DFT results

VRu2Mg [Fm-3m] (at 10 GPa) was studied in r2SCAN, where its computed band gap equals 0.00 eV.
Hf16Nb17Ge15 [Cm] was studied in r2SCAN, where its magnetic moment equals 0.00 μB/atom.